[HSE06] Na2Be2F7 (space group C2/m, monoclinic): sizes of the largest moments within atomic spheres (F) = 0.45 μB
[HSE06] Sr8Rh3NbO16 (space group I-42m): sizes of the largest moments within atomic spheres (Rh) = 0.56 μB, sizes of the largest moments within atomic spheres (O) = 0.10 μB
[HSE06] BaPtAsO6 (space group P312, trigonal): sizes of the largest moments within atomic spheres (Pt) = 0.33 μB, sizes of the largest moments within atomic spheres (O) = 0.20 μB
[HSE06] Rb2Co2O3 (space group Pnma, orthorhombic): sizes of the largest moments within atomic spheres (Co) = 2.39 μB
[HSE06] K2SrCu(NO2)6 (potassium strontium hexanitrocuprate(II)) (space group Fmmm, orthorhombic): sizes of the largest moments within atomic spheres (Cu) = 0.67 μB
[HSE06] CsLiRhF6 (space group P312): sizes of the largest moments within atomic spheres (Rh) = 0.62 μB
[HSE06] MnIn2O4 (space group Fd-3m): sizes of the largest moments within atomic spheres (Mn) = 4.16 μB
[HSE06] LiTi3O6 (space group Cm, monoclinic): sizes of the largest moments within atomic spheres (Ti) = 0.65 μB
[HSE06] Mn2OCl2 (space group Fddd, orthorhombic): sizes of the largest moments within atomic spheres (Mn) = 4.10 μB
[HSE06] Ba3Bi2FeO9 (space group P-3m1, trigonal): sizes of the largest moments within atomic spheres (Fe) = 3.96 μB
[HSE06] AgGa3(BO3)4 (space group R32): sizes of the largest moments within atomic spheres (Ag) = 0.59 μB, sizes of the largest moments within atomic spheres (O) = 0.16 μB
[HSE06] Sr2MnBr6 (space group P21/c): sizes of the largest moments within atomic spheres (Mn) = 4.53 μB
[HSE06] LiSm2FeO6 (space group R-3, rhombohedral) (remark: 4f moments left out): sizes of the largest moments within atomic spheres (Fe) = 2.66 μB
[HSE06] Cs2SrFeBr6 (space group C2/m): sizes of the largest moments within atomic spheres (Fe) = 3.66 μB
[HSE06] CoV3(PO4)4 (space group P1, triclinic): sizes of the largest moments within atomic spheres (Co) = 2.58 μB, sizes of the largest moments within atomic spheres (V) = 1.53 μB
[HSE06] MgNiMn3O8 (space group R-3m, rhombohedral): sizes of the largest moments within atomic spheres (Mn) = 2.70 μB, sizes of the largest moments within atomic spheres (Ni) = 1.71 μB
[HSE06] C28H24Cu2N6O12 (space group P-1, triclinic): sizes of the largest moments within atomic spheres (Cu) = 0.75 μB
[HSE06] Sr3YbRhO6 (space group R-3c, rhombohedral): sizes of the largest moments within atomic spheres (Yb) = 0.98 μB
[HSE06] cubic CsVF3: sizes of the largest moments within atomic spheres (V) = 2.33 μB
[HSE06] Mn2V3O8 (space group C2/m): sizes of the largest moments within atomic spheres (Mn) = 4.17 μB, sizes of the largest moments within atomic spheres (V) = 0.81 μB
[HSE06] Ag3NiBr2F6 (space group C2/m, monoclinic): sizes of the largest moments within atomic spheres (Ni) = 0.91 μB, sizes of the largest moments within atomic spheres (Ag) = 0.42 μB, sizes of the largest moments within atomic spheres (Br) = 0.23 μB
[HSE06] KPtO3 (space group R-3, rhombohedral): sizes of the largest moments within atomic spheres (Pt) = 0.32 μB, sizes of the largest moments within atomic spheres (O) = 0.19 μB
[HSE06] SrAg2ZnF8 (space group P-1, triclinic): sizes of the largest moments within atomic spheres (Ag) = 0.62 μB
[HSE06] KGe2VCl8 (space group P-1, triclinic): sizes of the largest moments within atomic spheres (V) = 1.73 μB